Q: What does r2SCAN meta-GGA give for amorphous Co69Y24B7 (remark: a learned potential made the glass; this method failed its lab check)?
A: The κph at 300 K is 0.60 W/m-K.

Q: What does PBE0 give for Ti_Zr–O_i in m-zirconium dioxide?
A: The charge-state transition level (+1/+2) referenced to the VBM is 1.41 eV, the charge-state transition level (0/+1) referenced to the VBM is 1.66 eV and the charge-state transition level (-2/0) referenced to the VBM is 2.74 eV.

Task: estimate the PBEsol+D3(BJ) result for Cu3AsS4 (I-42m).
Answer: D(E) averaged from about 0.4 eV below to about 0.4 eV above EF 0.231 states/eV per atom

Task: estimate the r2SCAN+rVV10 result for C12H14CdN4O6 (P-1).
Answer: V/N 9.5 Å³/atom

Q: What does revPBE give for Heusler Ru2TiSn?
A: The enthalpy of formation is -0.54 eV atom⁻¹.

Task: estimate the r2SCAN meta-GGA result for La2FeRuSi4 (Amm2) (remark: metallic, and in good metals electrons carry most of the heat).
Answer: B/G ratio 1.59, longitudinal speed of sound 5.78 km/s, transverse sound velocity 3.38 km/s, average speed of sound 3.75 km/s, Debye temperature θD 420 K and theoretical minimum κL 0.99 W/m-K

Task: estimate the HSE06 hybrid DFT result for Ba3SrTa2O9 (P63/mmc).
Answer: enthalpy of formation -3.08 eV atom⁻¹

Task: estimate the r2SCAN+rVV10 result for Bi2Se2S (Immm).
Answer: second-order elastic constant C11 92.4 GPa, second-order elastic constant C12 11.3 GPa, second-order elastic constant C13 18.5 GPa, second-order elastic constant C22 148 GPa, second-order elastic constant C23 12.8 GPa and second-order elastic constant C33 36.4 GPa

Task: estimate the r2SCAN meta-GGA result for NiRh3Ge (Cmcm).
Answer: absolute value of the nuclear quadrupole coupling constant of germanium 10.2 MHz and max. NQR freq. (Ge) 1.56 MHz

Task: estimate the r2SCAN meta-GGA result for V2Fe3 (I4/mmm).
Answer: bulk elastic modulus 147 GPa

Q: What does r2SCAN meta-GGA give for copper molybdate-III (P-1)?
A: The maximum on-site magnetic moment is 0.65 μB, the saturation magnetization is 0.00 T and the ferromagnetic stabilization energy relative to the lowest competing magnetic order is -22 meV per magnetic atom.

Q: What does r2SCAN meta-GGA give for the 193Ir Mössbauer spectrum of Sr3Ir2In3 (Cmcm)?
A: The δ(Ir) relative to metallic Ir is 0.59 mm/s.

Task: estimate the r2SCAN meta-GGA result for RuGe2 (C2/m).
Answer: frequency of the lowest Γ-point optical mode (negative values denote imaginary frequencies) 123.3 cm⁻¹

Q: What does HSE06 hybrid DFT give for C13H14N6O3 (P-1)?
A: The computed minimum direct band gap is 4.27 eV and the computed band gap including spin-orbit coupling is 4.25 eV.

Q: What does r2SCAN+SOC give for Ag6CdAl (P4/mmm)?
A: The enthalpy of formation is -0.04 eV atom⁻¹.

Task: estimate the r2SCAN with HSE06 band edges result for Vac_In in InGa2N3 (Cmc21) (chemical potentials set by the host's decomposition products) (remark: further charges may be stable).
Answer: energy of formation for net charge +3 with the electron chemical potential at the VBM 4.09 eV, energy of formation for net charge +2 with the electron chemical potential at the VBM 4.77 eV, energy of formation for net charge +1 with the electron chemical potential at the VBM 5.47 eV, energy of formation for net charge 0 with the electron chemical potential at the VBM 6.03 eV, energy of formation for net charge -1 with the electron chemical potential at the VBM 7.28 eV and energy of formation for net charge -2 with the electron chemical potential at the VBM 8.81 eV